Formula	Space group	Case	Method	Peak figure of merit with electrons at 300 K for the calculated lattice
1T-tin diselenide	No. 164	temperature: 300	derived from AMSET without the carriers' screening of phonons (r2SCAN's bands fitted to HSE06's, with spin-orbit coupling), and from the phonons' Boltzmann equation (r2SCAN+rVV10)	0.07